1. Zn2STe in P3m1: GAM conventional cell volume 207.2 Å³, number of atoms in the cell 8
2. hexagonal Ga$_{2}$S$_{3}$: PET-OMat-S (machine-learned potential) conventional cell volume (30 atoms) 685.9 Å³
3. Cu$_{3}$PSe$_{4}$ in P-43m, cubic: TPSS conventional cell volume (8 atoms) 168.6 Å³
4. Ni$_{6}$FeV in Cmmm, orthorhombic: SevenNet-0 (machine-learned potential) conventional cell volume 353.7 Å³, number of formula units Z 4
5. Pb$_{3}$Sc$_{5}$ in P6$_{3}$/mcm, hexagonal: revPBE+D3 conventional cell volume 371.4 Å³, number of atoms in the cell 16
6. NiTa in P4/mmm, tetragonal: HSE conventional cell volume (2 atoms) 27.99 Å³
7. KBaBiCl6 in P31c: r2SCAN+rVV10 conventional cell volume 504.5 Å³, number of formula units Z 2
8. MgCu2SiTe4 in Pmn21: HSE conventional cell volume 448.0 Å³, number of atoms in the cell 16
9. SnPb$_{2}$MgSeS$_{3}$ in Pm, monoclinic: GGA-PBEsol conventional cell volume (8 atoms) 190.7 Å³
10. PtRuMoW in Pmmm, orthorhombic: DFT-LDA conventional cell volume (Z = 1) 57.36 Å³
11. NbTi$_{2}$MgN$_{4}$ in Cmmm, orthorhombic: r²SCAN conventional cell volume (16 atoms) 158.1 Å³
12. GaPtMn in P6$_{3}$/mmc, hexagonal: optB86b-vdW conventional cell volume 87.00 Å³, number of atoms in the cell 6, volume per atom 14.50 Å³